[r²SCAN] NiRhPd (Pmm2): nickel 3d occupation number per atom = 8.7, centroid of the occupied Ni 3d PDOS (EF = 0) = -2.17 eV, rhodium 4d occupation number per atom = 8.2, centroid of the occupied Rh 4d PDOS (EF = 0) = -2.93 eV, palladium 4d occupation number per atom = 9.3, centroid of the occupied Pd 4d PDOS (EF = 0) = -3.05 eV
[PET-OMat-S (machine-learned potential)] Cu₂GeS₄ (I4̄2m): heat of formation = -0.21 eV per atom
[r2SCAN+rVV10] AgIrBr₄ (C2/m): distance to the convex hull = 37 meV atom⁻¹, cohesive energy = 3.15 eV per atom, volumetric mass density = 6.75 g/cm3, formation energy per atom including spin-orbit coupling = -0.364 eV per atom
[r²SCAN] LaGa₄Al (Cmcm): gallium 4p occupation number per atom = 1.9, centroid of the occupied Ga 4p PDOS (EF = 0) = -3.42 eV, aluminum 3p occupation number per atom = 2.0, centroid of the occupied Al 3p PDOS (EF = 0) = -4.36 eV
[r2SCAN+U+rVV10] (H₃O)FeO(AsF₆)₂ (Pnma): incompressibility = 27 GPa
[r²SCAN] HoTiGe (P4/nmm): incompressibility = 95 GPa
[r²SCAN] BaPr2MnS5 (I4/mcm): rms atomic displacement of barium per Cartesian direction at 298 K = 0.115 angstrom, rms atomic displacement of praseodymium per Cartesian direction at 298 K = 0.088 angstrom, rms atomic displacement of manganese per Cartesian direction at 298 K = 0.094 angstrom, rms atomic displacement of sulfur per Cartesian direction at 298 K = 0.107 angstrom
[r²SCAN] Y5Cu2Sn (I4/mcm): N_4d(EF) of Y in states/(eV·Y atom) = 1.07, N_3d(EF) of Cu in states/(eV·Cu atom) = 0.091, N_5s(EF) of Sn in states/(eV·Sn atom) = 0.024, N_5p(EF) of Sn in states/(eV·Sn atom) = 0.28
[GGA-PBEsol] Ca₂PtAuP₂ (P6̄m2), ε_biax = +3% in the (001) plane: volume = 20.7 A^3/atom
[r2SCAN with spin–orbit coupling] CdZnSe₂ (P4̄m2): valence-band split-off energy = 0.36 eV, spin-orbit-induced spin splitting in the valence band = 0.00 meV, spin-splitting energy ΔE (CB) = 0.00 meV
[rVV10] lithium hexachloroiridate(IV) (R3̄), two-dimensional structure, 1L: density of states within about 0.2 eV of the Fermi energy = 0.719 states/eV per atom, spin polarization near the Fermi level = -86.64 %, maximum atom-resolved spin moment = 0.560 Bohr magnetons
[SevenNet-0 (machine-learned potential)] CsKBiF6 (P3m1): max. Γ phonon freq. (computed cell) = 440.1 1/cm
[LDA] CdPbF₆ (R3̄), ε_biax = +3% in the (0001) plane: softest optical mode frequency at q = 0 (negative if unstable) = 67.29 1/cm
[r²SCAN] Cu8Ga2Si (C2/m): bandwidth of hyperbolic dispersion = 0.00 eV, average interband contribution to Im(ε) in the 800–2500 nm range = 25
[r²SCAN] PuB₂C (R3̄m): net magnetization = 0.44 T, spin polarization of the density of states at the Fermi level = 34 %
[r2SCAN+rVV10] Ca(SCN)2·4H2O (P3221): rms displacement of Ca along c at 298 K = 0.119 angstrom, u_rms of Ca perpendicular to c at 298 K = 0.139 angstrom, rms displacement of C along c at 298 K = 0.139 angstrom, u_rms of C perpendicular to c at 298 K = 0.152 angstrom, rms displacement of O along c at 298 K = 0.166 angstrom, u_rms of O perpendicular to c at 298 K = 0.155 angstrom
[r²SCAN] CaCo₂SiB (I4mm): unscreened free-carrier plasma energy ħω_p = 3.95 eV, minimum unscreened plasma energy over polarizations = 3.52 eV, position of the lowest plasmon resonance = 14.44 eV, percentage of solar radiation absorbed by an opaque slab = 50 %, light transmittance τv of a 10 nm layer = 38 %, bandwidth of hyperbolic dispersion = 0.00 eV
[evGW0@r2SCAN] LaAuSO2 (P21), -3.6% biaxial strain in the (001) plane: calculated band gap Eg = 3.01 eV
[r2SCAN+rVV10] AgMg₂SnSe₄ (I4̄2m): average atomic basin volume of silver from Bader analysis = 24.2 Å3, average atomic basin volume of magnesium from Bader analysis = 6.9 Å3, average atomic basin volume of tin from Bader analysis = 25.8 Å3, average atomic basin volume of selenium from Bader analysis = 39.6 Å3
[HSE] sapphire (aluminum oxide), defect pair of a F atom occupying an O lattice site and a missing O atom (FO–VO) (remark: F_O–v_O(-2) has rearranged away from the named sites; shallow levels aren't counted): most negative stable charge state = -2 e
[HSE] Ba2Sn3O8 (C2/m), K on Ba's site (remark: further charges may be stable): (−/+) charge transition level above the VBM = 0.77 eV, (−/+) charge transition level below the CBM = 3.10 eV
[r²SCAN] YAgOTe (P4/nmm): electron effective mass in the ab plane = 0.69 m0, electron effective mass along c = 0.48 m0
[r2SCAN shifted to the HSE06 gap] Ra₂YO₃Cl (P4/nmm): index of refraction at 589 nm for light polarized perpendicular to the c-axis = 1.92, index of refraction for c-polarized light (589 nm) = 1.94
[GGA-PBEsol] Ba₃FeN₃ (P6₃/m), S atom occupying a N lattice site (SN), 1/12 substitution: substitutional energy = -0.94 eV